Crystal	Space group	Functional	Result
NaCa2Cu3Sb3	#182	r²SCAN	cell volume V 425.3 Å³; number of formula units Z 2; volume per atom 23.63 Å³
ZrNbC2	#59	GGA-PBEsol	unit cell volume 94.09 Å³; number of atoms in the cell 8
Si3As3N	#176	GGA-PBEsol	cell volume 281.8 Å³; number of atoms in the cell 14
ordered W0.5Mo0.5AsI	#187	rev-vdW-DF2	conventional cell volume (6 atoms) 128.0 Å³
Ti2NbAl8	#8	GGA-PBE	volume of the unit cell (22 atoms) 354.9 Å³; volume per atom 16.13 Å³
VRu2NiSi2	#26	GGA-PBE	unit cell volume 152.3 Å³; number of formula units Z 2; volume per atom 12.69 Å³
Hg3Se2Te	#156	GGA-PBEsol	unit cell volume (6 atoms) 185.1 Å³; volume per atom 30.84 Å³
Ni3Al4O9	Cm	r²SCAN	unit cell volume (Z = 4) 599.0 Å³
CuPdTeSe3	#7	r²SCAN	unit cell volume 264.6 Å³; number of atoms in the cell 12
Ga3B2N4Sb	#8	r²SCAN	cell volume (Z = 2) 288.3 Å³; volume per atom 14.41 Å³
Ta3ZrVN5	#156	r2SCAN-L	volume of the unit cell (10 atoms) 107.5 Å³
EuB4O7	Pmn21	PBE+U	unit-cell volume 208.1 Å³; number of atoms in the cell 24; volume per atom 8.670 Å³
cubic Na3SbSe4	-	GGA-PBEsol	unit cell volume 404.9 Å³; number of formula units Z 2; volume per atom 25.31 Å³
NaTh	Cmmm	GGA-PBEsol	unit cell volume 127.9 Å³; number of formula units Z 2
cubic BAs	#216	HSEsol	unit-cell volume (8 atoms) 107.0 Å³
4H-ZnS	P63mc	PET-OMAD-S (machine-learned potential)	unit cell volume 153.8 Å³; number of atoms in the cell 8
Sb2Se3	#62	SevenNet-l3i5+D3(BJ) (machine-learned potential)	unit cell volume 528.2 Å³; number of formula units Z 4
NiIr5	P-6m2	r2SCAN+rVV10	volume of the unit cell (Z = 1) 81.42 Å³
HgZn3S4	#8	Stillinger-Weber (force field)	cell volume V 338.5 Å³; number of formula units Z 2; volume per atom 21.16 Å³
NaIn5S8	#216	GGA-PBE	unit cell volume 1386 Å³; number of formula units Z 4; volume per atom 24.74 Å³
ordered MgZn0.25Cd0.75Al	#215	r2SCAN+SOC	cell volume V 258.4 Å³; number of atoms in the cell 12
Ba2GaSb2	#12	r2SCAN+rVV10	volume of the unit cell 696.4 Å³; number of atoms in the cell 20
ordered Ti0.5Hf0.5C	#160	GGA-PBE	unit-cell volume (hexagonal axes, 12 atoms) 176.5 Å³
NaCuScCl5	C2/c	r²SCAN	cell volume (32 atoms) 770.9 Å³; volume per atom 24.09 Å³
CdHg3S3Te	Pmm2	PET-OMat-S (machine-learned potential)	cell volume (8 atoms) 188.7 Å³
LiAg7	#225	GFN1-xTB (tight binding)	cell volume (32 atoms) 589.0 Å³
CaIr2GaSi	#129	r²SCAN	unit cell volume (Z = 2) 172.3 Å³
RuReBr2Cl4	#12	r2SCAN+rVV10	unit cell volume (Z = 2) 395.5 Å³; volume per atom 24.72 Å³
TiV2Ir	#40	r²SCAN	cell volume (Z = 4) 225.9 Å³; volume per atom 14.12 Å³
CsO3Cl	#11	MACE-MPA-0 (machine-learned potential)	unit cell volume (Z = 2) 240.0 Å³; volume per atom 24.00 Å³
cubic Laves phase TiCo2	-	LDA	unit-cell volume (Z = 8) 272.9 Å³; volume per atom 11.37 Å³
Co3Rh2Pd4	#12	r²SCAN	cell volume V 246.4 Å³; number of formula units Z 2; volume per atom 13.69 Å³